formula; symmetry; functional; result
trigonal CaO6PdSe; No. 149; MACE-MPA-0 (machine-learned potential); cell volume (9 atoms) 114.3 Å³
WMoP2Sb2; Cm; r²SCAN; "cell volume 215.4 Å³; number of atoms in the cell 12; volume per atom 17.95 Å³"
orthorhombic SSc7Si6; No. 59; r²SCAN; cell volume (28 atoms) 504.8 Å³
cubic indium phosphide; No. 216; GFN1-xTB (tight binding); cell volume (8 atoms) 213.3 Å³
tetragonal HfIr2Zn; No. 123; HSEsol+SOC; cell volume (4 atoms) 59.82 Å³
monoclinic Mg2PbSeTe2; No. 8; r²SCAN; cell volume (Z = 2) 417.6 Å³
hexagonal AlMo2; No. 194; HSE; "cell volume 90.32 Å³; number of atoms in the cell 6"
tetragonal lead fluoroberyllate (PbBeF4); No. 141; r²SCAN; "cell volume 345.1 Å³; number of formula units Z 4"
orthorhombic Ga2O5Zr; No. 63; SevenNet-l3i5 (machine-learned potential); "cell volume 404.2 Å³; number of formula units Z 4"
monoclinic Ag2MgPt5; No. 10; r²SCAN; cell volume (Z = 1) 125.3 Å³
Gd2CuO4; I4/mmm; r²SCAN; "cell volume 178.5 Å³; number of formula units Z 2"
Hf4CN3; C2/c; PET-OMAD-S (machine-learned potential); "cell volume 370.6 Å³; number of formula units Z 4"
B2 YZn; No. 221; GGA-PBEsol; "cell volume 43.67 Å³; number of atoms in the cell 2"
NdPd3H4; C2; r2SCAN+rVV10; cell volume (64 atoms) 689.9 Å³
Mo2GeSi3; Cm; GGA-PBEsol; "cell volume (12 atoms) 163.8 Å³; volume per atom 13.65 Å³"
orthorhombic Ag2BiK; No. 65; r²SCAN; "cell volume (Z = 2) 273.4 Å³; volume per atom 34.17 Å³"